First-principles data

1. hexagonal lanthanum oxyselenide (space group No. 194): r2SCAN meta-GGA bulk over shear modulus 2.04, longitudinal sound speed 5.12 km/s, transverse sound speed 2.79 km/s, mean sound speed 3.11 km/s, Debye temperature 336 K, minimum lattice thermal conductivity 0.78 W/(m K)
2. Cu3FeSe4 (space group P-43m): r2SCAN meta-GGA calculated band gap 0.00 eV
3. triclinic PbV<sub>2</sub>(P<sub>2</sub>O<sub>7</sub>)<sub>2</sub> (space group No. 2): HSE06 hybrid DFT sizes of the largest moments within atomic spheres (V) 1.54 μB
4. monoclinic C<sub>4</sub>H<sub>12</sub>AgCsN<sub>2</sub>O<sub>8</sub>S<sub>4</sub> (space group No. 15): r2SCAN+rVV10 electrons per atom (filled shells, S 3p) 1.5, band centre from the valence band top (filled shells, S 3p) -7.05 eV
5. orthorhombic TiZn (space group No. 51): r2SCAN meta-GGA field gradient Vzz (Ti) -1.56 ×10²¹ V/m², field gradient's asymmetry (Ti) 0.11, quadrupole coupling size (Ti) 9.30 MHz, highest NQR line (Ti) 1.99 MHz, field gradient Vzz (Zn) 2.05 ×10²¹ V/m², field gradient's asymmetry (Zn) 0.56
6. tetragonal La<sub>4</sub>GeS<sub>3</sub> (space group No. 139): r2SCAN+rVV10 bulk modulus 78 GPa
7. amorphous Co69B18Zr13: r2SCAN meta-GGA (remark: a learned potential made the glass) harmonic heat capacity (100 K) 0.222 J/(g K), harmonic heat capacity (150 K) 0.304 J/(g K), harmonic heat capacity (200 K) 0.351 J/(g K), harmonic heat capacity (250 K) 0.381 J/(g K), harmonic heat capacity (300 K) 0.400 J/(g K), harmonic heat capacity (400 K) 0.423 J/(g K)
8. orthorhombic Ba<sub>2</sub>OBr<sub>2</sub> (space group No. 72): r2SCAN+rVV10 and r2SCAN electron Frohlich coupling 3.30, electron polaron binding 96 meV, electron polaron mass 1.2 m_e, hole Frohlich coupling 8.22, mean longitudinal polar phonon 28 meV